DFT results

BeCd3SeTe3 (space group Amm2) by DFT (PBEsol) -> unit cell volume (Z = 2) 470.7 Å³
HfTiTe4 (space group P2/m) by rev-vdW-DF2 -> cell volume V 168.8 Å³, number of atoms in the cell 6